Calculated properties

We ran r²SCAN + spin-orbit coupling on C₁₀H₈Br₄N₂Pt (No. 7) and found that its valence spin splitting is 15 meV, its valence spin splitting coefficient α is 0.19 eV Å, its conduction spin splitting is 11 meV and its conduction spin splitting coefficient α is 0.13 eV Å.

We ran r2SCAN on Fe2Rh3 (P-3m1) and found that its net magnetic moment is 0.00 μB per atom.

When LaSe₂ (No. 14) is calculated with r²SCAN+rVV10, the gap slope with pressure is -56.6 meV/GPa, the computed gap slope with log volume is 3.86 eV, the computed least direct gap slope with log volume is 3.30 eV and the hydrostatic bulk modulus is 68.2 GPa.

We ran r2SCAN on MgSi (No. 62) and found that its elastic constant (C11) is 103 GPa, its elastic constant (C12) is 26.1 GPa, its elastic constant (C13) is 45.4 GPa, its elastic constant (C22) is 150 GPa, its elastic constant (C23) is 42.0 GPa and its elastic constant (C33) is 124 GPa.

We ran r²SCAN+U+rVV10 on MnMgPbCl₆ (No. 163) and found that its energy above hull is 21 meV/atom, its density is 3.67 g/cm³ and its formation energy with spin-orbit coupling is -1.669 eV/atom.

When MnN₂H₆Br₂ (No. 12) is calculated with r²SCAN+U+rVV10, the net magnetic moment is 0.00 μB per atom.

We ran r²SCAN+rVV10 with HSE06 band edges on a S vacancy defect in ZrS₂ (No. 186) (Wyckoff 2a (0, 0, 0.12), at the chemical potential limit that most favors the defect) (remark: further charges may be stable) and found that its formation energy with Fermi level at valence band top (charge +2) is -0.44 eV.

We ran r2SCAN on the 119Sn Mössbauer effect in Sn₂Cu₂Ba (No. 129) and found that its mean isomer shift against CaSnO3 or SnO2 is 2.01 mm/s.

When IrScFeO₆ (No. 163) is calculated with r²SCAN+U, the net magnetic moment is 0.22 μB per atom.

When Be on In's site next to Si on In's site in zinc-blende InP (F-43m) is calculated with HSE06, the net spin moment (charge 0) is 0 μB.

We ran r²SCAN+rVV10 shifted to the HSE06 gap on Rb7NbAs4 (Pmn21) and found that its refractive index at 589 nm (along a) is 3.15, its refractive index at 589 nm (along b) is 3.64 and its refractive index at 589 nm (along c) is 2.95.

When Cr₂MoV₃ (No. 123) is calculated with r2SCAN, the electrons per atom (filled shells, V 3d) is 3.9, the band centre from the Fermi level (filled shells, V 3d) is -1.58 eV, the electrons per atom (filled shells, Mo 4d) is 5.4, the band centre from the Fermi level (filled shells, Mo 4d) is -2.23 eV, the electrons per atom (filled shells, Cr 3d) is 5.2 and the band centre from the Fermi level (filled shells, Cr 3d) is -1.61 eV.